First-principles data

At the r²SCAN+rVV10 level, triclinic Pm6CoBr10 (P-1, No. 2) shows a largest spin moment within a sphere without 4f moments of 0.52 μB.
According to r2SCAN, TbMn2Si2 (I4/mmm) has a largest spin moment within a sphere without 4f moments of 3.18 μB.